With r2SCAN+rVV10, we obtain for Ba4AgAu (C2/c) a volume of the conventional unit cell of 1171 Å³, a number of atoms in the cell of 24 and a volume per atom of 48.79 Å³.
Calculations on β-silicon nitride with PBE+D3 yield a volume of the unit cell of 147.6 Å³ and a number of atoms in the cell of 14.
With r2SCAN+SOC, we obtain for NbMo (Cmmm) a unit cell volume (Z = 2) of 66.66 Å³.
With vdW-DF-C09, we obtain for gallium vanadate (Cmcm) a volume of the conventional unit cell (24 atoms) of 276.4 Å³.
With r2SCAN+rVV10, we obtain for HgSn13Se26 (R-3) a volume of the unit cell (hexagonal axes, Z = 3) of 3199 Å³ and a volume per atom of 26.66 Å³.
With DFT (PBEsol), we obtain for Nb3VSi2Sn2 (P-6m2) a cell volume of 289.5 Å³, a number of atoms in the cell of 16 and a volume per atom of 18.09 Å³.
Calculations on indium molybdate (Pbcn) with r2SCAN meta-GGA yield a cell volume V of 1261 Å³, a number of formula units Z of 4 and a volume per atom of 18.54 Å³.
With r2SCAN meta-GGA, we obtain for HfNb2Mn3 (P4/mmm) a cell volume V of 87.72 Å³ and a number of atoms in the cell of 6.